| formula | symmetry | case | functional | result |
|---|---|---|---|---|
| InAlF6 | R-3 | - | DFT (r2SCAN) | electron effective mass 0.62 m₀ |
| monoclinic HfO2 | P21/c | La on Hf's site next to Sr on Hf's site | DFT (r2SCAN) | metastable transition level ε(2-/3-) measured from the VBM 0.73 eV |